Simulation summary

Within r²SCAN, Pd6NiMn (P4/mmm) is found to have a density of 10.8 g/cm³.
VPdAu (Pmmm) (1 + 1 superlattice) was studied in PBEsol, where its density equals 13.40 g/cm³, its mean distance to the nearest neighbour equals 2.702 Å, its lattice constant a equals 2.784 Å, its lattice constant b equals 3.814 Å, its lattice constant c equals 8.268 Å and its mean distance from Pd to its 12 nearest neighbours equals 2.743 Å.
Within r²SCAN, Ti11B18C2 (R-3m) is found to have a density of 4.57 g/cm³, an energy above competing phases of 4 meV/atom, a cohesive energy of 6.84 eV/atom and a states at Fermi level of 0.14 per eV per atom.
Within r²SCAN, W3Rh2O12 (Cmm2) is found to have a density of 8.04 g/cm³, an energy above competing phases of 108 meV/atom and a cohesive energy of 5.84 eV/atom.